Computed values

Np4Ru7Sb6 [Im-3m, cubic] by DFT-r2SCAN → net moment 14.51 μB/formula unit
barium manganese arsenide [I4/mmm, tetragonal] by SCAN (remark: in its own antiferromagnetic order) → net moment 0.00 μB/formula unit
GaV4S8 [F-43m] by AM05 → net moment 0.39 μB/formula unit
orthorhombic SRO by vdW-DF-cx → net moment 1.84 μB/formula unit
Mn2Pt2PdNi [P4mm, tetragonal] by SCAN+rVV10 (remark: another spin order may be lower) → net moment 10.28 μB/formula unit
Mn2Rh3Si [Cmmm, orthorhombic] by r²SCAN+SOC → net moment 9.25 μB/formula unit
CoPdNi [P3m1, trigonal] by WC (remark: another spin order may be lower) → net moment 2.71 μB/formula unit
barium aluminosilicate [P4222, tetragonal] by DFT-PBEsol → net moment 0.00 μB/formula unit
Rb3Sr2USe6 [C2/m, monoclinic] by r²SCAN+rVV10 → net moment 0.00 μB/formula unit
PbSnO2 [Pmmn, orthorhombic] by r²SCAN+rVV10 → net moment 0.00 μB/formula unit
Ga5Al3F22 [P1] by r²SCAN+rVV10 → net moment 0.00 μB/formula unit
LaY35UMo5O72 [P1] by DFT-r2SCAN → net moment 0.00 μB/formula unit
hexagonal Mn5Si3 [P63/mcm] by vdW-DF-cx → net moment 1.23 μB/formula unit
MgFeO2 [I41/amd, tetragonal] by DFT-HSE06 → net moment 0.00 μB/formula unit
Mn2AlO6 [P-31m, trigonal] by optPBE-vdW → net moment 5.00 μB/formula unit
ScNi2Zn [Fm-3m, cubic] by DFT-r2SCAN → net moment 0.00 μB/formula unit
FeTa2S6 [C2/m, monoclinic] by DFT-r2SCAN (remark: other calculations of this phase find no net moment) → net moment 2.44 μB/formula unit
MnAl2 [P4/mmm, tetragonal] by DFT-r2SCAN (remark: other calculations of this phase find no net moment) → net moment 1.87 μB/formula unit
CrTiS3 [R-3, rhombohedral] by DFT-r2SCAN → net moment 4.0 μB/formula unit
BaNb4O5F [P4/mmm] by DFT-r2SCAN → net moment 0.00 μB/formula unit
BaYCrO4 [Pnma] by PBE+U → net moment 0.00 μB/formula unit
USbS [P4/nmm] by DFT (LDA) → net moment 2.45 μB/formula unit
ZnGaAsPo [R3m, rhombohedral] by DFT-r2SCAN → net moment 0.00 μB/formula unit
IrNi7 [Fm-3m, cubic] by PBEsol+SOC → net moment 3.98 μB/formula unit
Co3CdN [Pm-3m, cubic] by DFT-r2SCAN → net moment 3.76 μB/formula unit
YSbTe4 [P4/nmm, tetragonal] by r²SCAN+rVV10 → net moment 0.00 μB/formula unit
MnCoB [P4/mbm, tetragonal] by DFT-r2SCAN → net moment 4.48 μB/formula unit
NaBa3SbO6 [R-3c, rhombohedral] by DFT-r2SCAN → net moment 0.00 μB/formula unit
BaLaCuSe3 [Cmcm, orthorhombic] by DFT-HSE06 → net moment 0.00 μB/formula unit
Hf4Ru7As6 [P21/m, monoclinic] by DFT-r2SCAN → net moment 0.00 μB/formula unit
MnSi2O5 [C2/c] by r²SCAN+U → net moment 0.00 μB/formula unit
LuSc3Se4 [Pm-3m, cubic] by r²SCANh → net moment 0.00 μB/formula unit